Calculated properties

With r2SCAN, we obtain for ScIn(BO3)2 [No. 148] an E_form of -2.78 eV atom⁻¹.
Calculations on Mg2IrPtCu4 [No. 139] with HSE06 yield an E_form of -0.29 eV atom⁻¹.
With r2SCAN, we obtain for argyrodite Li6PO5Br an E_form of -2.39 eV atom⁻¹.
With r2SCAN, we obtain for Na3Pu2VSe6 [No. 12] an E_form of -1.56 eV atom⁻¹.
Calculations on Ca2AuO2Br [No. 166] with BLYP yield an E_form of -2.37 eV atom⁻¹.
With r2SCAN, we obtain for BiZnF5 [No. 15] an E_form of -2.54 eV atom⁻¹.
Calculations on Sn5GeSi4 [Imm2] with AM05 yield an E_form of 0.12 eV atom⁻¹.
Calculations on Cs2CuBrCl6 [No. 139] with PET-OMAD-S (machine-learned potential) yield an E_form of -1.10 eV atom⁻¹.
With PET-OMat-S (machine-learned potential), we obtain for LaAuGa [No. 44] an E_form of -0.84 eV atom⁻¹.
With r2SCAN, we obtain for Hf3V8W [No. 156] an E_form of 0.01 eV atom⁻¹.
Calculations on Pt2ThO6 [P-31m] (no spin) with r2SCAN yield an E_form of -1.76 eV atom⁻¹.
Calculations on SbScO3 [No. 160] with MACE-MPA-0 (machine-learned potential) yield an E_form of -2.55 eV atom⁻¹.
Calculations on Sn5S6 [R-3m] with SCAN+rVV10 (remark: doubtful: it includes the strain energy of another functional's geometry) yield an E_form of -0.41 eV atom⁻¹.
With r2SCAN, corrected for spin-orbit coupling, we obtain for SrHI3O9 [No. 14] an E_form of -0.90 eV atom⁻¹.
With r2SCAN, we obtain for Ca4SiO2 [No. 38] an E_form of -2.05 eV atom⁻¹.
Calculations on Mn2TaGa [P4/mmm] with r2SCAN yield an E_form of -0.12 eV atom⁻¹.
Calculations on AgZr2Al [No. 123] with BEEF-vdW yield an E_form of -0.26 eV atom⁻¹.
With r2SCAN+rVV10, we obtain for scandium thiophosphate [No. 2] (ISPIN = 1) an E_form of -1.08 eV atom⁻¹.
With r2SCAN+rVV10, we obtain for C24H18N4 [No. 2] an E_form of 0.07 eV atom⁻¹.
With r2SCAN+rVV10, we obtain for β′-lithium zirconium phosphate an E_form of -2.97 eV atom⁻¹.
With r2SCAN, we obtain for Au2SiSb [R-3m] an E_form of 0.09 eV atom⁻¹.
With r2SCAN, we obtain for ZnIn2SnAs4 [No. 121] an E_form of -0.33 eV atom⁻¹.
Calculations on MgTaPd2 [No. 65] with PET-MAD-S 1.6 (machine-learned potential) yield an E_form of -0.41 eV atom⁻¹.
Calculations on Mo [P63/mmc] with r2SCAN yield an E_form of 0.50 eV atom⁻¹.